Simulation summary

Q: What does DFT-r2SCAN give for Mn3Co2RhAs3 (space group Amm2)?
A: The bulk modulus is 116 GPa.

Task: estimate the DFT-r2SCAN result for HfNiCu (space group I4mm).
Answer: mean Bader charge (Hf) 1.53 e, mean Bader charge (Ni) -0.88 e and mean Bader charge (Cu) -0.66 e

Task: estimate the DFT-r2SCAN result for Cu2CdGeTe2S2 (space group C2).
Answer: electron Frohlich coupling 0.125, electron polaron binding 3.2 meV, electron polaron mass 0.089 m_e, hole Frohlich coupling 0.275, hole polaron binding 6.9 meV and mean longitudinal polar phonon 25 meV

Q: What does DFT-HSE06 give for a neutral Mg interstitial in MgIn2Se4 (space group Fd-3m) (28-atom cell, from the pure elements) (remark: doubtful: it includes the strain energy of another functional's geometry)?
A: The formation energy is 0.3 eV.

Q: What does r2SCAN+rVV10 give for Nb2VSe6 (space group P-1)?
A: The field gradient Vzz (Nb) is -6.16 ×10²¹ V/m², the field gradient's asymmetry (Nb) is 0.26, the quadrupole coupling size (Nb) is 47.7 MHz, the highest NQR line (Nb) is 7.90 MHz, the field gradient Vzz (V) is -2.51 ×10²¹ V/m² and the field gradient's asymmetry (V) is 0.76.

Task: estimate the r2SCAN+SOC result for Ta8CuRuRh2 (space group I4/mmm).
Answer: density of states within about 0.4 eV of the Fermi level 0.844 states/eV per atom

Q: What does DFT-PBEsol give for Ca2Ag2SeTeF2 (space group P4mm)?
A: The mean electron effective mass is 0.23 m_e.

Task: estimate the r2SCAN+rVV10 result for Cmcm HfGe2(010) deposited on P4/mmm NbIr(100).
Answer: work of separation 4.56 J/m², shortest distance across 2.46 Å and contact potential -0.780 eV

Task: estimate the DFT-r2SCAN result for La2InSi2 (space group Pbam).
Answer: absorption of a small sphere in water (400 to 700 nm) 15 μm²/μm³ and absorption of a small sphere in water (700 to 1350 nm) 4.7 μm²/μm³

Q: What does DFT-r2SCAN give for ScPd6Pb (space group P4/mmm)?
A: The states at the Fermi level is 0.29 per eV per atom.

Task: estimate the AM05 result for c-silicon.
Answer: bulk modulus 92 GPa
Experiment gives it a bulk modulus of 98.8 GPa (isothermal).

Task: estimate the r2SCAN+rVV10 result for P-43m Cu3NbS4(110) deposited on P21/m PbTi3O7(100).
Answer: shortest distance across 1.82 Å